DFT results

formula; symmetry; functional; result
RuCo2Pt3Ni2; P4mm; MACE-MPA-0 (machine-learned potential); "volume of the conventional unit cell 105.5 Å³; number of atoms in the cell 8"
CdIn4Sb4S; R3m; r2SCAN+rVV10; "volume of the unit cell (hexagonal axes) 985.8 Å³; number of atoms in the cell 30; volume per atom 32.86 Å³"
Cu5AlZnGa; Fmm2; PET-OMAD-S (machine-learned potential); "unit-cell volume 393.5 Å³; number of formula units Z 4; volume per atom 12.30 Å³"
Ta2NbPN2; Pm; SevenNet-l3i5 (machine-learned potential); "unit-cell volume 80.23 Å³; number of atoms in the cell 6"
BaCa2CuSi2O8; P-3m1; DFT (PBEsol); unit cell volume (14 atoms) 172.2 Å³
CsCuTe; P2_1/m; DFT-LDA; "unit cell volume 231.3 Å³; number of atoms in the cell 6; volume per atom 38.54 Å³"
Sn2C9Si; P3m1; PET-MAD-S 1.6 (machine-learned potential); cell volume (12 atoms) 115.3 Å³
CsLiPbSe2; C2/m; r2SCAN+rVV10; "unit cell volume (Z = 4) 673.6 Å³; volume per atom 33.68 Å³"
Ni2Be2Si; P-4c2; DFT (r2SCAN); cell volume V (Z = 4) 209.8 Å³
Ta5Ni4Os3; P4/mmm; DFT (r2SCAN); "volume of the unit cell (Z = 1) 172.4 Å³; volume per atom 14.37 Å³"
WS3 (tungsten(VI) sulfide); P4/nmm; DFT (PBE); "unit cell volume 261.0 Å³; number of atoms in the cell 8; volume per atom 32.62 Å³"
Rh2ZnSi; Fm-3m; DFT (r2SCAN); "cell volume V 204.6 Å³; number of formula units Z 4"
Mn4Rh2As3; Amm2; DFT (r2SCAN); "cell volume V (Z = 2) 273.6 Å³; volume per atom 15.20 Å³"
SeBr3; Cm; rev-vdW-DF2; volume of the conventional unit cell (Z = 4) 494.3 Å³
TiAlSb2; P-4m2; SevenNet-l3i5 (machine-learned potential); cell volume (Z = 1) 123.8 Å³
Au4In3Sn2; P6_3/mmc; DFT (r2SCAN); "unit cell volume 414.4 Å³; number of atoms in the cell 18"